At the r2SCAN+rVV10 level, BrCrF6 (P2_1, no. 4) shows a mean Bader charge (Cr) of 2.07 e, a mean Bader charge (Br) of 1.60 e and a mean Bader charge (F) of -0.61 e. According to r2SCAN+rVV10, Re2PCl13 (P21/m) has a mean Bader charge (Re) of 1.73 e, a mean Bader charge (P) of 2.97 e and a mean Bader charge (Cl) of -0.50 e. According to r2SCAN+rVV10, BiSbSe4Tl2 (Imma, no. 74) has a mean Bader charge (Tl) of 0.54 e, a mean Bader charge (Bi) of 1.11 e, a mean Bader charge (Sb) of 0.99 e and a mean Bader charge (Se) of -0.80 e. According to r2SCAN+rVV10, F3O2Tc (P-1, no. 2) has a mean Bader charge (Tc) of 2.86 e, a mean Bader charge (O) of -0.54 e and a mean Bader charge (F) of -0.59 e. At the r2SCAN meta-GGA level, Ag4Ba2GaSn3 (P-4m2, no. 115) shows a mean Bader charge (Ba) of 1.28 e, a mean Bader charge (Ag) of -0.52 e, a mean Bader charge (Ga) of -0.03 e and a mean Bader charge (Sn) of -0.16 e. At the r2SCAN meta-GGA level, Ag3Al4 (R-3m, no. 166) shows a mean Bader charge (Ag) of -0.58 e and a mean Bader charge (Al) of 0.43 e. According to r2SCAN meta-GGA, Ca2Pd2Ag (Immm) has a mean Bader charge (Ca) of 1.37 e, a mean Bader charge (Pd) of -1.08 e and a mean Bader charge (Ag) of -0.57 e. At the r2SCAN+U level, reppiaite (H4Mn5O12V2) shows a mean Bader charge (Mn) of 1.59 e, a mean Bader charge (V) of 2.27 e, a mean Bader charge (O) of -1.24 e and a mean Bader charge (H) of 0.60 e. At the r2SCAN meta-GGA level, Au6Ba2GaGe (Immm, no. 71) shows a mean Bader charge (Ba) of 1.43 e, a mean Bader charge (Au) of -0.66 e, a mean Bader charge (Ga) of 0.63 e and a mean Bader charge (Ge) of 0.45 e. According to r2SCAN meta-GGA, cubic F10KYb3 has a mean Bader charge (K) of 0.92 e, a mean Bader charge (Yb) of 2.36 e and a mean Bader charge (F) of -0.80 e. At the r2SCAN meta-GGA level, FeHfSb (P-62m, no. 189) shows a mean Bader charge (Hf) of 1.42 e, a mean Bader charge (Fe) of -0.13 e and a mean Bader charge (Sb) of -1.29 e. At the r2SCAN meta-GGA level, NbPt8Zn2 (C2/m) shows a mean Bader charge (Nb) of 1.74 e, a mean Bader charge (Pt) of -0.39 e and a mean Bader charge (Zn) of 0.71 e. According to r2SCAN+rVV10, AuBr6I2Tl (P-1, no. 2) has a mean Bader charge (Tl) of 0.70 e, a mean Bader charge (Au) of 0.54 e, a mean Bader charge (I) of 0.22 e and a mean Bader charge (Br) of -0.28 e. At the r2SCAN+rVV10 level, Cl5Cs2FRe (I4mm, no. 107) shows a mean Bader charge (Cs) of 0.88 e, a mean Bader charge (Re) of 1.95 e, a mean Bader charge (Cl) of -0.60 e and a mean Bader charge (F) of -0.70 e. At the r2SCAN meta-GGA level, Al16Fe3Zr4 (P4/mmm, no. 123) shows a mean Bader charge (Zr) of 1.10 e, a mean Bader charge (Fe) of -3.77 e and a mean Bader charge (Al) of 0.43 e. According to r2SCAN meta-GGA, Ga2TiV (P4/mmm, no. 123) has a mean Bader charge (Ti) of 0.91 e, a mean Bader charge (V) of 0.67 e and a mean Bader charge (Ga) of -0.79 e. According to r2SCAN meta-GGA, HfSbZr (Pnma, no. 62) has a mean Bader charge (Hf) of 0.67 e, a mean Bader charge (Zr) of 1.11 e and a mean Bader charge (Sb) of -1.78 e. According to r2SCAN meta-GGA, F18KNb6Y (R3, no. 146) has a mean Bader charge (K) of 0.93 e, a mean Bader charge (Y) of 2.42 e, a mean Bader charge (Nb) of 1.68 e and a mean Bader charge (F) of -0.75 e. According to r2SCAN meta-GGA, Ga3NbZn3 (R-3m, no. 166) has a mean Bader charge (Nb) of 0.73 e, a mean Bader charge (Zn) of -0.07 e and a mean Bader charge (Ga) of -0.17 e. According to r2SCAN meta-GGA, CuPdZn3 (Pnma, no. 62) has a mean Bader charge (Pd) of -0.63 e, a mean Bader charge (Cu) of -0.12 e and a mean Bader charge (Zn) of 0.25 e. According to r2SCAN meta-GGA, Co4Ir3Ni2 (C2/m, no. 12) has a mean Bader charge (Co) of 0.30 e, a mean Bader charge (Ni) of 0.08 e and a mean Bader charge (Ir) of -0.46 e. At the r2SCAN+U level, Cu2F2H3KO8P2 (C2/m, no. 12) shows a mean Bader charge (K) of 0.90 e, a mean Bader charge (Cu) of 1.34 e, a mean Bader charge (H) of 0.63 e, a mean Bader charge (P) of 3.87 e, a mean Bader charge (O) of -1.44 e and a mean Bader charge (F) of -0.85 e. According to r2SCAN meta-GGA, AlFe3Ge (R-3m, no. 166) has a mean Bader charge (Fe) of -0.42 e, a mean Bader charge (Al) of 1.45 e and a mean Bader charge (Ge) of -0.20 e. According to r2SCAN meta-GGA, TaFeIrAl (F-43m) has a mean Bader charge (Ta) of 1.34 e, a mean Bader charge (Fe) of -0.44 e, a mean Bader charge (Ir) of -2.79 e and a mean Bader charge (Al) of 1.90 e.